First-principles data

formula & space group & method & result \\
\hline
NaAlSi & P4/nmm & DFT (LDA) & unit cell volume 119.0 Å³; number of atoms in the cell 6 \\
Mo2Co2NiSi4 & P3m1 & DFT-PBEsol & unit cell volume 121.0 Å³; number of formula units Z 1 \\
CaNi3Al2 & P6/mmm & DFT (r2SCAN) & unit cell volume (Z = 1) 89.28 Å³ \\
TiGeO2 & Pmm2 & r²SCAN+U & unit cell volume 228.3 Å³; number of formula units Z 4 \\
Fe6Zn2BN & P4/mmm & DFT-PBE & unit cell volume 109.0 Å³; number of formula units Z 1; volume per atom 10.90 Å³ \\
CaY2HfSe6 & C2/m & DFT (r2SCAN) & unit cell volume 572.6 Å³; number of atoms in the cell 20 \\
V7Mn6Fe2 & P2/m & DFT (r2SCAN) & unit cell volume 389.1 Å³; number of atoms in the cell 30; volume per atom 12.97 Å³ \\
TiRhCuGa & F-43m & rMS-RPBEl & unit cell volume (Z = 4) 222.8 Å³; volume per atom 13.92 Å³ \\
TaCo4Au & F-43m & DFT-PBEsol & unit cell volume 291.7 Å³; number of formula units Z 4 \\
Ga2AlPAs2 & Imm2 & DFT-PBEsol & unit cell volume 262.3 Å³; number of formula units Z 2 \\
Ta2CuAl5 & P4/mmm & DFT (LDA) & unit cell volume 119.6 Å³; number of atoms in the cell 8; volume per atom 14.95 Å³ \\
HfTa2CrC3 & R3m & DFT-PBEsol & unit cell volume (hexagonal axes, Z = 3) 246.0 Å³; volume per atom 11.71 Å³ \\
Na3BiO4 & Cmmm & DFT-PBE & unit cell volume (Z = 2) 221.0 Å³; volume per atom 13.81 Å³ \\
TmAcNpO6 & P-31c & DFT (r2SCAN) & unit cell volume (Z = 2) 294.5 Å³ \\
HCl & P63mc & hybrid DFT (HSE06) & unit cell volume (4 atoms) 104.3 Å³ \\
B2 IrAl & Pm-3m & vdW-DF-cx & unit cell volume (2 atoms) 27.16 Å³ \\
Fe2PtPd & Pmm2 & PET-OMat-S (machine-learned potential) & unit cell volume (12 atoms) 166.8 Å³ \\
BaBiSbB2O7 & R3 & DFT-PBEsol & unit cell volume (hexagonal axes, Z = 3) 504.3 Å³ \\
LiNbRhAl & F-43m & DFT (r2SCAN) & unit cell volume (Z = 4) 229.6 Å³; volume per atom 14.35 Å³ \\
TaTe2 & R3m & DFT (LDA) & unit cell volume (hexagonal axes) 228.5 Å³; number of formula units Z 3; volume per atom 25.39 Å³ \\
WAs2 & C2/m & DFT (r2SCAN) & unit cell volume 197.7 Å³; number of atoms in the cell 12 \\
K2CuAs & Cmcm & DFT (r2SCAN) & unit cell volume 443.5 Å³; number of formula units Z 4 \\
Ru3RhAl4 & P4/mmm & MACE-MPA-0 (machine-learned potential) & unit cell volume (Z = 1) 108.7 Å³ \\
AgTaS3 & Cmcm & DFT (r2SCAN) & unit cell volume 373.0 Å³; number of atoms in the cell 20 \\
Na3TaSe4 & I-43m & PET-OMat-S (machine-learned potential) & unit cell volume (16 atoms) 428.9 Å³ \\
SrZrSe3 & Pnma & SevenNet-l3i5 (machine-learned potential) & unit cell volume (20 atoms) 531.7 Å³ \\
BaSrTiPbO6 & Pmm2 & PET-OMat-S (machine-learned potential) & unit cell volume (10 atoms) 147.7 Å³ \\
BaZnAsF & P4/nmm & SevenNet-0 (machine-learned potential) & unit cell volume (Z = 2) 177.1 Å³ \\
LiCuIn2Se4 & I-42m & PBE0-1/3 & unit cell volume (Z = 2) 403.5 Å³ \\
Zr5Mn4Ir & P4/mmm & DFT (r2SCAN) & unit cell volume 186.6 Å³; number of atoms in the cell 10 \\
Sr5Bi2Te2 & R3 & r²SCANh & unit cell volume (hexagonal axes, 81 atoms) 3039 Å³; volume per atom 37.52 Å³ \\
SnSi3Ge4 & Amm2 & DFT-PBEsol & unit cell volume 366.4 Å³; number of formula units Z 2; volume per atom 22.90 Å³ \\